Calculated properties

When NiPd$_{3}$Pt$_{4}$ [C2/m, monoclinic] is calculated with r2SCAN, the first-neighbor distance r(Ni–Pt) is 2.70 Å and the first-neighbor distance r(Pd–Pt) is 2.70 Å.
When SmBi2O4Br [P4/mmm] is calculated with r2SCAN, the first-neighbor distance r(Bi–O) is 2.24 Å, the first-neighbor distance r(Sm–O) is 2.43 Å and the first-neighbor distance r(Bi–Br) is 3.50 Å.
When KCaBiCl6 [P-31c] is calculated with r2SCAN+rVV10, the first-neighbor distance r(Bi–Cl) is 2.72 Å, the first-neighbor distance r(Ca–Cl) is 2.73 Å and the first-neighbor distance r(K–Cl) is 3.10 Å.
When RbCm(SO$_{4}$)$_{2}$ [P2/c, monoclinic] is calculated with r2SCAN, the first-neighbor distance r(S–O) is 1.45 Å, the shortest Cm–O bond length is 2.37 Å and the first-neighbor distance r(Rb–O) is 3.00 Å.